| Crystal | Space group | Theory | Interband ε2 (3 eV) | Interband ε2 (5 eV) |
|---|---|---|---|---|
| La₄Ru₂In₅ | P2/m, No. 10 | r²SCAN | 12 | 6.8 |